Calculated properties

Within DFT-LDA, PdAg3Ta2 (Pm) (remark: doubtful: it includes the strain energy of another functional's geometry) is found to have an E_mix (ref. TaPd2 and TaAg2, both Cmcm) of -17.66 meV per atom.